DFT results

At the DFT (r2SCAN) level, Rh2Pt [Pnma, orthorhombic] shows an energy above hull of 3 meV/atom, a cohesive energy of 5.54 eV/atom, a states at Fermi level of 1.51 per eV per atom, an unenhanced Sommerfeld coefficient of 10.68 mJ/(mol K²), a density of 15.59 g/cm³ and a formation energy with spin-orbit coupling of -0.028 eV/atom.
According to DFT (r2SCAN), SrCa2Y [P4/mmm, tetragonal] has an energy above hull of 100 meV/atom, a cohesive energy of 2.42 eV/atom, a states at Fermi level of 0.98 per eV per atom, an unenhanced Sommerfeld coefficient of 9.28 mJ/(mol K²) and a density of 2.47 g/cm³.
At the DFT (r2SCAN) level, SrPdPtGe2 [P4/nmm, tetragonal] shows an energy above hull of 0.0 meV/atom, a cohesive energy of 4.68 eV/atom, a states at Fermi level of 0.44 per eV per atom, an unenhanced Sommerfeld coefficient of 5.20 mJ/(mol K²), a density of 9.01 g/cm³ and a formation energy with spin-orbit coupling of -0.800 eV/atom.
At the DFT (r2SCAN) level, CrRu5 [Amm2, orthorhombic] shows an energy above hull of 41 meV/atom, a cohesive energy of 5.79 eV/atom, a states at Fermi level of 0.87 per eV per atom, an unenhanced Sommerfeld coefficient of 12.36 mJ/(mol K²) and a density of 11.53 g/cm³.
According to r2SCAN+rVV10, Ca11SnSb9 [Iba2, orthorhombic] has an energy above hull of 2 meV/atom, a cohesive energy of 3.65 eV/atom, a states at Fermi level of 0.32 per eV per atom, an unenhanced Sommerfeld coefficient of 15.8 mJ/(mol K²), a density of 4.42 g/cm³ and a formation energy with spin-orbit coupling of -1.122 eV/atom.
At the DFT (r2SCAN) level, NiIr2Zn [C2/m, monoclinic] shows an energy above hull of 37 meV/atom, a cohesive energy of 5.19 eV/atom, a states at Fermi level of 0.76 per eV per atom, an unenhanced Sommerfeld coefficient of 7.16 mJ/(mol K²), a density of 15.92 g/cm³ and a formation energy with spin-orbit coupling of -0.107 eV/atom.
According to r2SCAN+rVV10, Bi4SbS7 [Cm, monoclinic] has an energy above hull of 87 meV/atom, a cohesive energy of 3.21 eV/atom, a states at Fermi level of 0.31 per eV per atom, an unenhanced Sommerfeld coefficient of 8.6 mJ/(mol K²), a density of 6.44 g/cm³ and a formation energy with spin-orbit coupling of -0.263 eV/atom.
At the DFT (r2SCAN) level, Mg3ScS4 [I4/mmm, tetragonal] shows an energy above hull of 91 meV/atom, a cohesive energy of 4.32 eV/atom, a states at Fermi level of 0.31 per eV per atom, an unenhanced Sommerfeld coefficient of 5.84 mJ/(mol K²) and a density of 2.88 g/cm³.
According to DFT (r2SCAN), Y2NiRh2Si3 [Amm2] has an energy above hull of 0.0 meV/atom, a cohesive energy of 5.80 eV/atom, a states at Fermi level of 0.40 per eV per atom, an unenhanced Sommerfeld coefficient of 7.60 mJ/(mol K²) and a density of 6.47 g/cm³.
According to DFT (r2SCAN), Mn3Fe5 [Pmm2] has an energy above hull of 64 meV/atom, a cohesive energy of 4.06 eV/atom, a states at Fermi level of 0.76 per eV per atom, an unenhanced Sommerfeld coefficient of 14.40 mJ/(mol K²) and a density of 7.47 g/cm³.
At the DFT (r2SCAN) level, Y3ZnAl3Ge2 [P-62m, hexagonal] shows an energy above hull of 7 meV/atom, a cohesive energy of 4.28 eV/atom, a states at Fermi level of 0.34 per eV per atom, an unenhanced Sommerfeld coefficient of 7.29 mJ/(mol K²) and a density of 5.16 g/cm³.
According to DFT (r2SCAN), Sr3Rh6Bi5 [Pmmn, orthorhombic] has an energy above hull of 25 meV/atom, a cohesive energy of 4.00 eV/atom, a states at Fermi level of 0.63 per eV per atom, an unenhanced Sommerfeld coefficient of 20.9 mJ/(mol K²), a density of 9.70 g/cm³ and a formation energy with spin-orbit coupling of -0.425 eV/atom.
According to DFT (r2SCAN), Sr2PtRhN2 [Pmmm, orthorhombic] has an energy above hull of 0.0 meV/atom, a cohesive energy of 4.80 eV/atom, a states at Fermi level of 0.30 per eV per atom, an unenhanced Sommerfeld coefficient of 4.20 mJ/(mol K²), a density of 7.46 g/cm³ and a formation energy with spin-orbit coupling of -0.738 eV/atom.
According to DFT (r2SCAN), Ca2Au2SbAs [P3m1, trigonal] has an energy above hull of 22 meV/atom, a cohesive energy of 3.67 eV/atom, a states at Fermi level of 0.06 per eV per atom, an unenhanced Sommerfeld coefficient of 0.90 mJ/(mol K²), a density of 7.77 g/cm³ and a formation energy with spin-orbit coupling of -0.943 eV/atom.
At the DFT (r2SCAN) level, Mn2Sn [P6_3/mmc, hexagonal] shows an energy above hull of 45 meV/atom, a cohesive energy of 3.25 eV/atom, a states at Fermi level of 0.51 per eV per atom, an unenhanced Sommerfeld coefficient of 3.57 mJ/(mol K²), a density of 7.13 g/cm³ and a formation energy with spin-orbit coupling of -0.013 eV/atom.
At the DFT (r2SCAN) level, SrLa4 [I4/mmm] shows an energy above hull of 29 meV/atom, a cohesive energy of 3.48 eV/atom, a states at Fermi level of 1.07 per eV per atom, an unenhanced Sommerfeld coefficient of 12.65 mJ/(mol K²) and a density of 5.10 g/cm³.